hexagonal Nb2PbC (P63/mmc, no. 194)
functional: OFR2
cell volume V: 130.3 Å³
number of atoms in the cell: 8
volume per atom: 16.29 Å³

CoPdSi4 (R-3m)
functional: PET-MAD-S 1.6 (machine-learned potential)
cell volume (hexagonal axes, Z = 6): 509.2 Å³

rhombohedral Zn2HfGeO6 (R3, no. 146)
functional: PBE
conventional cell volume (hexagonal axes): 328.8 Å³
number of formula units Z: 3
volume per atom: 10.96 Å³

cubic Ba2ThGeO6 (Fm-3m, no. 225)
functional: r2SCAN
volume of the unit cell: 595.6 Å³
number of atoms in the cell: 40
volume per atom: 14.89 Å³

monoclinic HfZr5N2 (C2, no. 5)
functional: HSE06
volume of the unit cell: 288.4 Å³
number of atoms in the cell: 16

tetragonal NiPtMn2 (I4/mmm, no. 139)
functional: PBE
remark: not the ground state
unit cell volume: 111.3 Å³
number of atoms in the cell: 8
volume per atom: 13.91 Å³

monoclinic chromium(II) chloride (CrCl2) (P21/c, no. 14)
functional: r²SCAN+rVV10
unit-cell volume (6 atoms): 132.8 Å³

CrRh6Sn (P4/mmm)
functional: MS1
volume of the conventional unit cell: 112.7 Å³
number of formula units Z: 1
volume per atom: 14.09 Å³

Ca2N (R-3m)
functional: revPBE
unit-cell volume (hexagonal axes, 9 atoms): 218.4 Å³

CsCu2F3 (Cmcm)
functional: PBEsol
unit cell volume (Z = 4): 394.8 Å³

AgSnTlS3 (Cmcm)
functional: PBEsol
conventional cell volume (24 atoms): 540.8 Å³

hexagonal AgCuN (P-6m2, no. 187)
functional: LDA
cell volume (Z = 1): 38.61 Å³